Ba3In2O5Cl2 in I4/mmm was studied in PBE, where its total magnetic moment per formula unit equals 0.00 μB.
Within LDA, MnNiP2S6 in C2 (remark: another spin order may be lower) is found to have a total magnetic moment per formula unit of 3.0 μB.